compound, symmetry, case, functional, remark, result
CuCoSnS₄, Imma, -, r2SCAN+rVV10, -, CBM effective mass 0.64 m₀
VCu₃, P6₃/mmc, -, HSE06, not the ground state, lowest zone-center optical phonon frequency (negative if imaginary) 90.13 cm⁻¹
Ga₂TeSe₂, I4₁md, F substituting for Se, r2SCAN+rVV10 with HSE06 band edges, -, "ZPL energy for hole capture by the 0 charge state 1.54 eV; Franck–Condon relaxation energy on hole trapping by the 0 charge state 0.43 eV; avg. phonon energy (h⁺ capture at q = 0) 16 meV; Huang–Rhys factor S (lower bound, hole capture, q = 0) 27.3; classical barrier height Eb for nonradiative h⁺ capture at q = 0 0.71 eV; free-to-bound emission peak (radiative hole capture, initial q = 0) 1.11 eV"
TlPd₂F₈, C2/c, -, r²SCAN, -, mean Tl Bader volume 16.3 Å^3; mean Pd Bader volume 13.0 Å^3; mean F Bader volume 14.6 Å^3